Simulation summary

NbS (niobium(II) sulfide) in #8 by PBEsol+DMFT => electronic heat capacity coefficient γ 1.060 mJ/(mol K²)
CoNiPb2Zr2 in #115 by PBEsol+DMFT => electronic heat capacity coefficient γ 27.684 mJ/(mol K²)
CNVZr in #166 by PBEsol+DMFT => electronic heat capacity coefficient γ 5.912 mJ/(mol K²)
Ir2NiGe4 in C2/m, (110) surface, 10.1 Å film by PBEsol+DMFT => electronic heat capacity coefficient γ 9.968 mJ/(mol K²)
HfTa5Mn6 in Cmmm, (010) surface, 19.4 Å film by PBEsol+DMFT => electronic heat capacity coefficient γ 45.02 mJ/(mol K²)
TaNbN in P4/nmm by PBEsol+DMFT => electronic heat capacity coefficient γ 4.266 mJ/(mol K²)
Ge3LaNi in #107 by PBEsol+DMFT => electronic heat capacity coefficient γ 2.810 mJ/(mol K²)
Co4NiRh3 in #99, -2.25% uniaxial strain along [110] by PBEsol+DMFT => electronic heat capacity coefficient γ 83.20 mJ/(mol K²)